orthorhombic KLi2As (Pmmn) | r²SCAN | highest polar longitudinal optical phonon frequency: 455 cm^-1
rhombohedral Cu2FeGa3O7 (R3m) | r2SCAN+U+rVV10 | atomic volume: 10.9 Å^3/atom